First-principles data

compound	space group	case	functional	remark	result
BaNi₂Fe₂N₄	C2/c, #15	-	r2SCAN	-	maximum magnetic moment on an individual atom 2.97 μB; magnetic polarization J 0.00 T; magnitude of the spin polarization at the Fermi level 0.00 %; ferromagnetic stabilization energy relative to the lowest competing magnetic order -80 meV per magnetic atom
PdPtTe₃	R-3m, #166	-	r2SCAN+rVV10	-	D(E_F) 0.31 per eV per atom
WSiC₂	R3m, #160	-	sX-LDA	-	calculated energy band gap 0.00 eV
defect chalcopyrite ZnGa₂Te₄	-	gallium interstitial, in the growth that favours it most	r2SCAN+rVV10 with HSE06 band edges	-	defect formation enthalpy with the Fermi energy at midgap 1.99 eV
GaAlO₃	Pna2₁, #33	at 300 K	r2SCAN	-	median mean free path of heat carriers 18 nm; median v_g (heat carriers) 3.9 km s⁻¹; median lifetime of the phonons responsible for heat conduction 4.6 ps
Fe₂Al₅Ge₃	P3m1, #156	-	r2SCAN	-	V/N 16.8 Å^3/atom
Fr2PdP	Amm2	-	r2SCAN+rVV10	-	Pd–P nearest-neighbor distance 2.27 Å; Fr–Pd nearest-neighbor distance 3.51 Å; Fr–P nearest-neighbor distance 3.64 Å
Sr₂Pd₄Zn₃Al	P-4m2, #115	-	r2SCAN	-	11 component of the elastic stiffness tensor in Voigt notation 114 GPa; 12 component of the elastic stiffness tensor in Voigt notation 51.7 GPa; 13 component of the elastic stiffness tensor in Voigt notation 75.8 GPa; 33 component of the elastic stiffness tensor in Voigt notation 114 GPa; 44 component of the elastic stiffness tensor in Voigt notation 27.5 GPa; 66 component of the elastic stiffness tensor in Voigt notation 18.0 GPa
EuAu3(CN)6·3H2O	P63/mcm	-	r2SCAN+rVV10	-	occupation n_5d per Eu atom 1.2; centroid of the occupied Eu 5d PDOS (E_F = 0) -4.75 eV; occupation n_4f per Eu atom 6.4; centroid of the occupied Eu 4f PDOS (E_F = 0) -1.03 eV; occupation n_5d per Au atom 9.5; centroid of the occupied Au 5d PDOS (E_F = 0) -3.47 eV
CaYZnGa	F-43m	-	r2SCAN	-	D(E_F) 0.38 per eV per atom
BaCu₂SiTe₄	I222, #23	-	r2SCAN+rVV10	-	Cu–Te nearest-neighbor distance 2.48 Å; Si–Te nearest-neighbor distance 2.53 Å; Ba–Te nearest-neighbor distance 3.57 Å
BaCuAs	P6₃/mmc, #194	-	r2SCAN + SOC	The undoped crystal's own electrons and holes change the coefficient by 10 μV/K or more up to 10²⁰ per cm³ at 300 K, up to 10²⁰ at 600 K and up to 10²⁰ at 900 K, and the second set's often at heavier doping and lower temperature too. Those values, of which some even have their sign reversed, hang on the overlap, and on giving electrons and holes the same relaxation time. r2SCAN can close a real gap. HSE06 gives these bands a gap of 0.10 eV	Seebeck coefficient S_a of the undoped material at 300 K 8 μV/K; Seebeck coefficient S_a of the undoped material at 600 K 19 μV/K; Seebeck coefficient S_a of the undoped material at 900 K 25 μV/K; intrinsic c-axis thermopower at 300 K -57 μV/K; intrinsic c-axis thermopower at 600 K -86 μV/K; intrinsic c-axis thermopower at 900 K -102 μV/K
K2Ca6Si4O15	P2/c	K vacancy, in the growth that favours it most	r2SCAN with HSE06 band edges	further charges may be stable	defect formation enthalpy with the Fermi energy at midgap -0.04 eV
Ba₂BiUS₆	C2/m, #12	-	r2SCAN+rVV10	-	magnitude of the Bi quadrupole coupling constant 23.0 MHz; highest nuclear quadrupole resonance frequency of bismuth 3.72 MHz
InTaO₄	Cmcm, #63	-	HSE06	-	calculated direct band gap 5.04 eV
Fr₂KFeF₆	Fm-3m, #225	silver incorporated on the potassium sublattice, 1 in 4	PBEsol	-	substitution energy E_sub 4.07 eV
Li₄Mn₃O₇	P-1, #2	-	r2SCAN+U	-	m_e* at 14° from [110] 1.1 m₀; m_e* at 8° from [1−1−1] 2.9 m₀; m_e* at 22° from [101] 6.6 m₀
largely disordered SrZr on amorphous Al2O3 with 2 O/nm² between them	-	-	r2SCAN with HSE06 band edges	a learned potential made the glass; doubtful	hole barrier height 5.289 eV
LaPdSi₂	Cmcm, #63	-	HSE06	-	frequency of the lowest Γ-point optical mode (negative values denote imaginary frequencies) 85.76 cm-1
wurtzite AlN	P63mc	Ti on Al's site, in the growth that favours it most	r2SCAN with HSE06 band edges	-	E_f(q = +1, E_F = E_VBM) -1.64 eV; E_f(q = 0, E_F = E_VBM) 2.26 eV; E_f(q = -1, E_F = E_VBM) 7.29 eV; E_f(q = -2, E_F = E_VBM) 13.48 eV
Sr₂MgWO₆	I4/m, #87	strontium on the magnesium site	r2SCAN with HSE06 band edges	-	number of unpaired electrons in the +1 charge state 1; number of unpaired electrons in the 0 charge state 0.00
DyNi(SO₄)(OH)₃	Pnma, #62	at 300 K	r2SCAN+U	-	third- to second-order force ratio F_3/F_2 in percent at classical thermal displacements 15
Cs₂LiMnCl₆	C2/m, #12	-	r2SCAN + SOC	-	magnetocrystalline anisotropy K 0.23 MJ/m³; magnetocrystalline anisotropy energy 0.38 meV per magnetic atom; spin-only saturation magnetization μ₀M_s 0.18 T
ScInBiO₂	I4mm, #107	+2.4% biaxial strain in the (001) plane	r2SCAN	without LO-TO splitting	maximum zone-center phonon frequency (no LO-TO splitting) 522 cm-1
m-HfO₂	-	complex formed by tantalum incorporated on the hafnium sublattice and nitrogen incorporated on the oxygen sublattice	HSE06	N_O–Ta_Hf(+6) has rearranged away from the named sites; N_O–Ta_Hf(+6) may not be converged	μ_spin(q = +6) 0 μB
Pd(SeO₃)₂	P2₁/c, #14	at 600 K	r2SCAN	-	a-axis lattice thermal conductivity 8.2 W/m-K; κ_L along b 3.8 W/m-K; lattice thermal conductivity along [001] 5.8 W/m-K
defect chalcopyrite HgIn₂Te₄	-	-	r2SCAN+rVV10 and r2SCAN	-	maximum longitudinal piezoelectric stress coefficient 0.24 C/m2; maximum longitudinal piezoelectric strain constant 5.8 pC/N; max. piezo charge constant d (shear mode) 11.0 pC/N; abs(d_h) 0.0 pC/N; maximum longitudinal piezoelectric voltage coefficient 46.5 mV m/N; highest electromechanical coupling constant K² (thickness mode) 0.8 %
Co₁₀Ge₃O₁₆	R-3m, #166	at 600 K	r2SCAN+U	-	a-axis lattice thermal conductivity 4.8 W/m-K; κ_L along b 4.8 W/m-K; lattice thermal conductivity along [001] 4.9 W/m-K
MgSiF6	R-3	-	r2SCAN	-	heat capacity per unit mass at constant volume and 298 K 0.878 J/(g K)
Sc₂Sb(101) surface	P4/nmm, #129	14.7 Å film	HSE06	-	calculated energy band gap 0.00 eV
FePd3	I4/mmm	-	r2SCAN	-	Fe–Pd nearest-neighbor distance 2.72 Å; Pd–Pd nearest-neighbor distance 2.72 Å
Y₂Pt₉Cu	P4/mmm, #123	-	r2SCAN	-	ratio of absorption cross-section to particle volume for a small sphere suspended in water at wavelengths of 400 to 700 nm 12 μm²/μm³; ratio of absorption cross-section to particle volume for a small sphere suspended in water at wavelengths of 700 to 1350 nm 5.5 μm²/μm³